Computed values

formula; symmetry; method; resistivity times mean free path along worst axis [×10⁻¹⁶ Ω m²]
orthorhombic Mg6Cu2Zn; Immm, orthorhombic; r²SCAN; 18.0
hexagonal Sc2Ir3Si; P63/mmc, hexagonal; r²SCAN; 26.2